Simulation summary

When LiGeAs in R3m is calculated with HSE06 hybrid DFT, the cell volume V (hexagonal axes, 9 atoms) is 183.5 Å³.

When SrHfSb2 in R-3m is calculated with r2SCAN meta-GGA, the unit cell volume (hexagonal axes) is 361.1 Å³, the number of formula units Z is 3 and the volume per atom is 30.09 Å³.

When C4H9Br2NO2Pb2 in P-1 is calculated with r2SCAN+rVV10, the volume of the unit cell is 1034 Å³, the number of atoms in the cell is 80 and the volume per atom is 12.93 Å³.

When rutile CrO$_2$ is calculated with r2SCAN+rVV10, the conventional cell volume (6 atoms) is 56.10 Å³.